Calculated properties

MgCd2ZnTe4 (Pmm2) by HSE12 → theoretical bandgap energy 2.3 eV